UPS (No. 129)
functional: DFT-r2SCAN
bulk modulus K: 93 GPa

Sr$_{3}$Y$_{2}$O$_{6}$ (No. 139)
functional: DFT-r2SCAN
remark: has imaginary modes
most imaginary phonon frequency: -149 cm^-1
ω$_{max}$: 714 cm^-1
highest zone-centre LO frequency: 700 cm^-1

WCo$_{5}$Pt$_{6}$ (No. 65)
functional: DFT-r2SCAN
EFG tensor eigenvalue V$_{zz}$ for W: -3.32 ×10²¹ V/m²

La$_{4}$GePSe$_{2}$ (No. 10)
functional: r2SCAN+rVV10
cell volume per atom: 29 Å³ per atom

Ca$_{4}$AuSnN$_{2}$ (010) surface (No. 38), 5.2 Å thick layer
functional: optB88-vdW
calculated band gap: 0.0 eV

4H-SiC
functional: DFT-r2SCAN
bulk modulus K: 228 GPa
lab value: bulk modulus = 220 GPa (4H, 300 K, adiabatic, from measured elastic constants)

RbBiSTe (No. 160)
functional: ωB97X
calculated band gap: 6.2 eV

Mo6Se7 (R3), (10-11) surface
functional: DFT-r2SCAN
r2SCAN molecular adsorption energy of NH$_{3}$: -1.41 eV